DFT results

C8H18MnN16O6 (P-1) by r²SCAN+rVV10 => energy above hull 234 meV/atom, cohesive energy 4.41 eV/atom, density 1.79 g/cm³